{"formula": "NbSc₇N₈", "sg": "Fm3̄m", "xc": "DFT-r2SCAN", "magnetic moment per atom [μ_B/atom]": 0.00}
{"formula": "Sc4FeZn3", "sg": "P4/mmm", "case": "(110) surface, 11.3 Å film", "xc": "MACE-MPA-0 (machine-learned potential)", "surface energy σ [J/m²]": 1.29}
{"formula": "Co2SnGe", "sg": "P21/c", "case": "(001) surface, 13.4 Å film", "xc": "DFT-PBEsol", "surface energy σ [J/m²]": 2.19}
{"formula": "Al₂CuS₃Br", "sg": "Cm", "xc": "DFT-r2SCAN", "volume per atom [Å³/atom]": 21.5}